At the r2SCAN meta-GGA level, MgCd4Se2Te3 (R3m) shows a hole mass (harmonic mean over directions) of 0.312 m_e.
At the vdW-DF-C09 level, PtS₄Ti (P2/m) shows a hole mass (harmonic mean over directions) of 0.543 m_e.
According to DFT-LDA, Na2AgPS4 (I-4) has a hole mass (harmonic mean over directions) of 0.993 m_e.
At the DFT-LDA level, F₂O₉Pb₂Ti₄ (C2/m) ((010) plane strained biaxially by +2%) (remark: doubtful) shows a hole mass (harmonic mean over directions) of 3.778 m_e.
At the r2SCAN meta-GGA level, ordered Ta₀.₂₅Nb₀.₇₅O₂F (Pmm2) (remark: doubtful) shows a hole mass (harmonic mean over directions) of 1.417 m_e.
According to HSE06+D3, COTe (R3m) (+2% uniaxial deformation along [11-20], cell otherwise fixed) (remark: doubtful) has a hole mass (harmonic mean over directions) of 1.825 m_e.
At the DFT (PBEsol) level, La₂O₁₂Sr₂W₂Zn (R-3m) (remark: doubtful) shows a hole mass (harmonic mean over directions) of 1.356 m_e.
At the r2SCAN meta-GGA level, SrCaIn4O8 (F-43m) (remark: doubtful) shows a hole mass (harmonic mean over directions) of 2.050 m_e.
According to HISS, n-butane (C₄H₁₀) (at 2 GPa) (remark: doubtful) has a hole mass (harmonic mean over directions) of 3.864 m_e.
At the r2SCAN meta-GGA level, Mg₇Se₅Te₂ (R3m) shows a hole mass (harmonic mean over directions) of 0.551 m_e.
According to DFT (PBEsol), MgSe₅Te₂Zn₆ (R3m) (remark: doubtful: the gap is so narrow that the bands may be inverted) has a hole mass (harmonic mean over directions) of 0.275 m_e.
According to MGGAC, caesium uranyl chloride (C2/m) ((001) plane strained biaxially by +0.75%) (remark: doubtful) has a hole mass (harmonic mean over directions) of 5.895 m_e.
At the DFT-LDA level, ordered AlSb₀.₅As₀.₅ (P-4m2) (SL with (m, n) = (1, 1)) shows a hole mass (harmonic mean over directions) of 0.185 m_e.
According to DFT (PBEsol), LaO₆Sr₂Ta (R-3) (remark: doubtful) has a hole mass (harmonic mean over directions) of 2.901 m_e.
According to DFT (PBEsol), CsInSe₂ (C2/c) has a hole mass (harmonic mean over directions) of 1.097 m_e.
According to r2SCAN+D3(BJ), KLu2NbO6 (C2/m) (remark: doubtful) has a hole mass (harmonic mean over directions) of 1.966 m_e.
At the rSCAN level, Bi₂Sn₂Te₅ (P-3m1) shows a hole mass (harmonic mean over directions) of 0.184 m_e.
According to DFT-LDA, ordered Sc₀.₅In₀.₅N (Pmma) (remark: doubtful) has a hole mass (harmonic mean over directions) of 0.721 m_e.
According to rVV10, C₆H₁₁AuCl₂S₃ (P2₁2₁2₁) (uniaxial strain ∥ [001]: +1%) has a hole mass (harmonic mean over directions) of 4.944 m_e, an energy relative to the unstrained cell of 0.062 meV/atom and a uniaxial stress, positive in tension of 0.163 GPa.
At the v2-sregTM level, Cd₂S₃Se₃Zn₄ (Cm) shows a hole mass (harmonic mean over directions) of 0.329 m_e and a median energy of the optical transitions of 5.767 eV.
According to r2SCAN meta-GGA, ordered AlAs₀.₅P₀.₂₅Sb₀.₂₅ (I-4) has a hole mass (harmonic mean over directions) of 0.283 m_e.
At the r2SCAN meta-GGA level, Ba₃O₂S (P-3m1) shows a hole mass (harmonic mean over directions) of 0.945 m_e.
At the r2SCAN+D3(BJ) level, C12H12N2Po2 (P-1) (remark: doubtful: the cell isn't fully relaxed) shows a hole mass (harmonic mean over directions) of 0.765 m_e.
According to DFT-LDA, Ba₂H₂Se (I4/mmm) (remark: doubtful) has a hole mass (harmonic mean over directions) of 0.529 m_e.
According to r2SCAN+rVV10, CdMgSeTe (R3m) has a hole mass (harmonic mean over directions) of 0.310 m_e.
According to r2SCAN+D3(BJ)-ATM, CsCaH2F (P4/mmm) has a hole mass (harmonic mean over directions) of 0.764 m_e.
According to mBEEF, InN₄PZn₂ (Pmn2₁) (remark: doubtful) has a hole mass (harmonic mean over directions) of 0.986 m_e.
At the HLE16 level, Al₂Ca₂S₅ (P-3m1) (using the Ca₂Al₂Se₅ cell parameters) shows a hole mass (harmonic mean over directions) of 1.230 m_e.
At the HSEsol level, CsF₅FrRh (Pmmm) shows a hole mass (harmonic mean over directions) of 5.011 m_e, a shear modulus (Hill average) of 15.17 GPa, a Young's modulus (Hill average) of 38.37 GPa, a highest zone-centre vibration of the computed cell of 541.1 cm⁻¹, a Poisson's ratio (Hill average) of 0.265 and a longitudinal speed of sound in a polycrystal of 3.002 km/s.
According to r2SCAN meta-GGA, disodium metasilicate (Cmc2₁) (remark: doubtful) has a hole mass (harmonic mean over directions) of 3.267 m_e.
According to TASK, CdLi₂SiTe₄ (I-42m) (remark: doubtful) has a hole mass (harmonic mean over directions) of 1.043 m_e.
At the DFT (PBEsol) level, Br₆MnSnTl₂ (R-3) shows a hole mass (harmonic mean over directions) of 0.442 m_e, a largest spin moment on one atom of 4.319 μB, a magnetocrystalline anisotropy (positive for an easy axis) of -0.007 meV/atom, a magnetocrystalline anisotropy per volume (positive for an easy axis) of -0.033 MJ/m³ and an orbital moment of the most magnetic element of 0.015 μB.